DFT results

[DFT-r2SCAN] ordered Sr0.5Ca0.5Ag [P4/mmm]: avg. Im ε_inter for λ from 800 to 2500 nm = 5.8
[r2SCAN with HSE06 band edges] cubic ZrOS, Al substitutional on Zr (Al_Zr) (remark: further charges may be stable): unpaired electron number in the q = 0 state = 1, unpaired electron number in the q = -1 state = 0.00